Computed values

La2InSn [#74] by r2SCAN meta-GGA -> energy above hull 63 meV/atom, cohesive energy 4.14 eV/atom, states at Fermi level 0.59 per eV per atom, unenhanced Sommerfeld coefficient 5.60 mJ/(mol K²), density 7.03 g/cm³, formation energy with spin-orbit coupling -0.767 eV/atom
ScCoGe, (10-10)-oriented film, about 11 Å thick (on the ordered crystal's own axes), with Hf for the outermost Sc by PBEsol+DMFT -> electronic heat capacity coefficient γ 6.222 mJ/(mol K²)
PdCu4Au [F-43m] by r2SCAN meta-GGA -> energy above hull 68 meV/atom, cohesive energy 3.88 eV/atom, states at Fermi level 0.48 per eV per atom, unenhanced Sommerfeld coefficient 6.84 mJ/(mol K²), density 11.84 g/cm³, formation energy with spin-orbit coupling -0.034 eV/atom
CaBe2N2 [#140] by PET-OMAD-S (machine-learned potential) -> entropy at 298.15 K 67.45 J/(mol K)
NaBeAsO4 [I-4] by a learned potential, harmonic, at constant volume, without any electrons' part, on a structure that the potential relaxed and DFT didn't -> harmonic heat capacity at 298 K by a learned potential 116.2 J/(mol K)
Ta2NbSi2 [#127] by PBEsol+DMFT -> electronic heat capacity coefficient γ 8.105 mJ/(mol K²)
Ru2Co [#15] by PBEsol+DMFT -> electronic heat capacity coefficient γ 12.180 mJ/(mol K²)
WCo3 [#123] by PBEsol+DMFT -> electronic heat capacity coefficient γ 42.36 mJ/(mol K²)
InPSe3S [#1] by r2SCAN+rVV10 -> vibrational entropy (50 K) 36.0 J/(mol K), vibrational entropy (100 K) 85.8 J/(mol K), vibrational entropy (200 K) 160.2 J/(mol K), vibrational entropy (298 K) 211.8 J/(mol K), vibrational entropy (600 K) 310.8 J/(mol K), vibrational entropy (1000 K) 386.4 J/(mol K)
CaNi2Pt [#166] by r2SCAN meta-GGA -> energy above hull 97 meV/atom, cohesive energy 4.67 eV/atom, states at Fermi level 0.58 per eV per atom, unenhanced Sommerfeld coefficient 5.44 mJ/(mol K²), density 9.36 g/cm³, formation energy with spin-orbit coupling -0.392 eV/atom
CaMg2Sb2 [#164] by DFT (PBEsol) -> lowest optical phonon at the zone centre (negative if imaginary) 77.49 cm⁻¹, mean linear thermal expansion coefficient at 300 K 14.33 10⁻⁶/K, thermal expansion coefficient across the c axis at 300 K 12.36 10⁻⁶/K, thermal expansion coefficient along the c axis at 300 K 18.27 10⁻⁶/K, mean Grüneisen parameter at 300 K 1.293, heat capacity at constant pressure at 300 K 120.20 J/(mol K)
MoRh8 [I4/mmm], -1% biaxial strain in the (001) plane by PBEsol+DMFT -> electronic heat capacity coefficient γ 27.945 mJ/(mol K²)